crystal  symmetry  theory  result
TiVCr  Imma  DFT-PBEsol  volume of the unit cell (Z = 4) 164.3 Å³; volume per atom 13.69 Å³
NbV2Ga2  C2/m  PET-OMat-S (machine-learned potential)  cell volume (Z = 2) 152.0 Å³; volume per atom 15.20 Å³
NaFe2Al6Si3  P6/mmm  DFT-r2SCAN  unit cell volume 191.9 Å³; number of atoms in the cell 12
Y3NiPd2Al3  P-6  MACE-MPA-0 (machine-learned potential)  cell volume V (Z = 1) 178.3 Å³
MgCd3Ag4  Im-3m  DFT-PBE  volume of the conventional unit cell 307.2 Å³; number of formula units Z 2; volume per atom 19.20 Å³
LiAg2MoO3F3  R3  DFT-HSE06  volume of the conventional unit cell (hexagonal axes, 30 atoms) 406.7 Å³; volume per atom 13.56 Å³
Sc2O3  R-3c  PET-OMat-S (machine-learned potential)  volume of the unit cell (hexagonal axes) 358.6 Å³; number of atoms in the cell 30
rock-salt TiC  Fm-3m  DFT-PBEsol  unit-cell volume 79.18 Å³; number of atoms in the cell 8
In2V3Cl8  R-3m  r2SCAN+rVV10  cell volume V (hexagonal axes, Z = 3) 1031 Å³
KTlCdSnTe4  I222  DFT-HSE06  cell volume V 552.3 Å³; number of formula units Z 2; volume per atom 34.52 Å³
TlTi4S8  R-3m  DFT-r2SCAN  unit-cell volume (hexagonal axes, Z = 3) 952.8 Å³
Mg3Si2GeP6  P31m  MACE-MPA-0 (machine-learned potential)  unit cell volume (12 atoms) 265.7 Å³; volume per atom 22.14 Å³
C11b NbSi2  I4/mmm  DFT-r2SCAN  unit cell volume 87.90 Å³; number of atoms in the cell 6
Na2CdSnSe4  I-42m  DFT-r2SCAN  volume of the conventional unit cell (16 atoms) 408.8 Å³
Y2OsNiGe4  Pm  DFT-r2SCAN  volume of the unit cell (8 atoms) 148.5 Å³
rock-salt InTe  -  DFT-PBE  conventional cell volume (Z = 4) 245.8 Å³